Computed values

| Crystal | Space group | Case | Method | Remark | Result |
|---|---|---|---|---|---|
| CuAuGa2O4 | P-6m2 | Ga_Cu | r2SCAN with HSE06 band edges | further charges may be stable | (+1/+2) thermodynamic transition level above the valence band edge 0.14 eV; (+1/+2) thermodynamic transition level below the conduction band edge 1.35 eV; (0/+1) thermodynamic transition level above the valence band edge 0.72 eV; (0/+1) thermodynamic transition level below the conduction band edge 0.77 eV |
| Mg2GeO4 (magnesium orthogermanate) | Fd-3m | Ge_i | HSE06 hybrid DFT | further charges may be stable | (+2/+4) thermodynamic transition level above the valence band edge 2.01 eV; (+2/+4) thermodynamic transition level below the conduction band edge 3.21 eV; (0/+2) thermodynamic transition level above the valence band edge 3.69 eV; (0/+2) thermodynamic transition level below the conduction band edge 1.53 eV |